First-principles data

When LaYSeS [R3m] is calculated with DFT-r2SCAN, the modulus of rigidity is 40.9 GPa, the Young's modulus (Y) is 105 GPa, the Poisson ratio is 0.29, the mass density is 5.70 g/cc, the bulk modulus is 81.7 GPa and the universal elastic anisotropy (A$_{U}$) is 2.3. When hexagonal MgZrAl [P-62m, no. 189] is calculated with DFT-r2SCAN, the modulus of rigidity is 66.6 GPa, the Young's modulus (Y) is 159 GPa, the Poisson ratio is 0.19, the mass density is 3.97 g/cc, the bulk modulus is 86.3 GPa and the universal elastic anisotropy (A$_{U}$) is 0.43. We ran DFT-r2SCAN on Mn5Ge3B [P63/mcm] and found that its modulus of rigidity is 86.0 GPa, its Young's modulus (Y) is 213 GPa, its Poisson ratio is 0.24, its mass density is 7.49 g/cc, its bulk modulus is 136 GPa and its universal elastic anisotropy (A$_{U}$) is 0.09. We ran DFT-r2SCAN on W3Al8 [C2/m] and found that its modulus of rigidity is 121 GPa, its Young's modulus (Y) is 290 GPa, its Poisson ratio is 0.20, its mass density is 7.77 g/cc, its bulk modulus is 163 GPa and its universal elastic anisotropy (A$_{U}$) is 0.26. We ran DFT-r2SCAN on tetragonal MgIrSn$_{4}$ [I4/mcm, no. 140] and found that its modulus of rigidity is 17.4 GPa, its Young's modulus (Y) is 48.4 GPa, its Poisson ratio is 0.39, its mass density is 8.56 g/cc, its bulk modulus is 72.8 GPa and its universal elastic anisotropy (A$_{U}$) is 16. We ran DFT-r2SCAN on BiInSnO6 [P42nm] and found that its modulus of rigidity is 76.1 GPa, its Young's modulus (Y) is 199 GPa, its Poisson ratio is 0.31, its mass density is 7.70 g/cc, its bulk modulus is 171 GPa and its universal elastic anisotropy (A$_{U}$) is 2.0. When cubic ZrTaMoIr [F-43m, no. 216] is calculated with DFT-r2SCAN, the modulus of rigidity is 109 GPa, the Young's modulus (Y) is 282 GPa, the Poisson ratio is 0.30, the mass density is 13.7 g/cc, the bulk modulus is 230 GPa and the universal elastic anisotropy (A$_{U}$) is 0.39. We ran DFT-r2SCAN on tetragonal La$_{4}$Au$_{2}$N [I4/mmm, no. 139] and found that its modulus of rigidity is 22.0 GPa, its Young's modulus (Y) is 59.9 GPa, its Poisson ratio is 0.36, its mass density is 8.30 g/cc, its bulk modulus is 69.8 GPa and its universal elastic anisotropy (A$_{U}$) is 0.51. We ran r2SCAN+rVV10 on tetragonal ordered AuIn$_{0.5}$Al$_{0.5}$Te$_{2}$ [I-4, no. 82] and found that its modulus of rigidity is 17.5 GPa, its Young's modulus (Y) is 47.5 GPa, its Poisson ratio is 0.36, its mass density is 6.98 g/cc, its bulk modulus is 55.2 GPa and its universal elastic anisotropy (A$_{U}$) is 0.86. When rhombohedral AgNiF$_{6}$ [R-3, no. 148] is calculated with r2SCAN+U, the modulus of rigidity is 27.0 GPa, the Young's modulus (Y) is 65.1 GPa, the Poisson ratio is 0.21, the mass density is 4.75 g/cc, the bulk modulus is 32.9 GPa and the universal elastic anisotropy (A$_{U}$) is 3.7. We ran DFT-r2SCAN on quadruple perovskite NdCu3Ru4O12 and found that its modulus of rigidity is 91.5 GPa, its Young's modulus (Y) is 243 GPa, its Poisson ratio is 0.33, its mass density is 7.46 g/cc, its bulk modulus is 237 GPa and its universal elastic anisotropy (A$_{U}$) is 0.29. When Sc2MgGa [P4/mmm] is calculated with DFT-r2SCAN, the modulus of rigidity is 34.0 GPa, the Young's modulus (Y) is 87.1 GPa, the Poisson ratio is 0.28, the mass density is 3.74 g/cc, the bulk modulus is 66.3 GPa and the universal elastic anisotropy (A$_{U}$) is 5.8.